Calculations on NbTl$_3$Se$_3$S (R3m) with r2SCAN+rVV10 yield a 6s orbital population per Tl atom (occupied states) of 1.9, a barycentre of the filled part of the Tl 6s band referenced to the valence band edge E$_v$ of -4.08 eV, a 6p orbital population per Tl atom (occupied states) of 1.0, a 4d orbital population per Nb atom (occupied states) of 3.9, a 4p orbital population per Se atom (occupied states) of 4.4 and a barycentre of the filled part of the Se 4p band referenced to the valence band edge E$_v$ of -1.72 eV.

With r2SCAN, we obtain for Pt$_5$Ir (Cmmm) a 5d orbital population per Ir atom (occupied states) of 7.9, a band center ε_5d − E$_F$ of occupied Ir states of -3.23 eV, a 5d orbital population per Pt atom (occupied states) of 8.9 and a band center ε_5d − E$_F$ of occupied Pt states of -3.65 eV.

With r2SCAN+rVV10, we obtain for PbYb2Se4 (Pnma) a 6s orbital population per Pb atom (occupied states) of 1.9, a band center ε_6s − E$_F$ of occupied Pb states of -6.94 eV, a 6p orbital population per Pb atom (occupied states) of 1.4, a 5d orbital population per Yb atom (occupied states) of 1.9, a 4f orbital population per Yb atom (occupied states) of 13.3 and a band center ε_4f − E$_F$ of occupied Yb states of -1.48 eV.

Calculations on CoZr$_6$P$_2$ (P$\bar{6}$2m) with r2SCAN yield a 4d orbital population per Zr atom (occupied states) of 3.1, a band center ε_4d − E$_F$ of occupied Zr states of -1.82 eV, a 3d orbital population per Co atom (occupied states) of 7.8, a band center ε_3d − E$_F$ of occupied Co states of -2.04 eV, a 3p orbital population per P atom (occupied states) of 3.8 and a band center ε_3p − E$_F$ of occupied P states of -3.84 eV.

With r2SCAN, we obtain for SnAlPt$_5$ (P4/mmm) a 5d orbital population per Pt atom (occupied states) of 9.0, a band center ε_5d − E$_F$ of occupied Pt states of -3.30 eV, a 3p orbital population per Al atom (occupied states) of 2.1, a band center ε_3p − E$_F$ of occupied Al states of -4.99 eV, a 5s orbital population per Sn atom (occupied states) of 1.4 and a band center ε_5s − E$_F$ of occupied Sn states of -8.05 eV.

Calculations on Hf2MnPd (P4/mmm) with r2SCAN yield a 5d orbital population per Hf atom (occupied states) of 3.0, a band center ε_5d − E$_F$ of occupied Hf states of -2.59 eV, a 3d orbital population per Mn atom (occupied states) of 6.0, a band center ε_3d − E$_F$ of occupied Mn states of -1.56 eV, a 4d orbital population per Pd atom (occupied states) of 9.2 and a band center ε_4d − E$_F$ of occupied Pd states of -4.12 eV.

With r2SCAN, we obtain for Zn$_{16}$Cu$_7$Hf$_6$ (Fm$\bar{3}$m) a 5d orbital population per Hf atom (occupied states) of 3.6, a band center ε_5d − E$_F$ of occupied Hf states of -1.97 eV, a 3d orbital population per Cu atom (occupied states) of 9.8, a band center ε_3d − E$_F$ of occupied Cu states of -3.43 eV, a 3d orbital population per Zn atom (occupied states) of 9.9 and a band center ε_3d − E$_F$ of occupied Zn states of -7.54 eV.

Calculations on MnBi$_2$Br$_8$ (C2/m) with r2SCAN+U+rVV10 yield a 6s orbital population per Bi atom (occupied states) of 2.0, a barycentre of the filled part of the Bi 6s band referenced to the valence band edge E$_v$ of -9.98 eV, a 6p orbital population per Bi atom (occupied states) of 2.0, a 3d orbital population per Mn atom (occupied states) of 5.2, a barycentre of the filled part of the Mn 3d band referenced to the valence band edge E$_v$ of -3.27 eV and a 4p orbital population per Br atom (occupied states) of 5.4.

With r2SCAN, we obtain for BeBiKF$_6$ (P2$_1$/m) a 3p orbital population per K atom (occupied states) of 6.0, a barycentre of the filled part of the K 3p band referenced to the valence band edge E$_v$ of -10.35 eV, a 6s orbital population per Bi atom (occupied states) of 1.9, a barycentre of the filled part of the Bi 6s band referenced to the valence band edge E$_v$ of -6.75 eV, a 6p orbital population per Bi atom (occupied states) of 0.9 and a barycentre of the filled part of the Bi 6p band referenced to the valence band edge E$_v$ of -4.03 eV.

Calculations on MnCr$_2$GeN (I4/mcm) with r2SCAN yield a 3d orbital population per Cr atom (occupied states) of 5.0, a band center ε_3d − E$_F$ of occupied Cr states of -2.19 eV, a 3d orbital population per Mn atom (occupied states) of 5.6, a band center ε_3d − E$_F$ of occupied Mn states of -2.94 eV, a 4s orbital population per Ge atom (occupied states) of 1.4 and a band center ε_4s − E$_F$ of occupied Ge states of -9.46 eV.

Calculations on GaCoNi$_2$ (C2/m) with r2SCAN yield a 4p orbital population per Ga atom (occupied states) of 2.6 and a band center ε_4p − E$_F$ of occupied Ga states of -4.32 eV.

Calculations on C$_{10}$H$_{10}$N$_4$O (P$\bar{1}$) with r2SCAN+rVV10 yield a 2p orbital population per N atom (occupied states) of 3.4 and a barycentre of the filled part of the N 2p band referenced to the valence band edge E$_v$ of -4.39 eV.